DFT results

| Compound | Space group | Theory | Total magnetic moment [μB/formula unit] |
|---|---|---|---|
| Ba2PaHfO6 | #225 | GGA-PBE | 1.0 |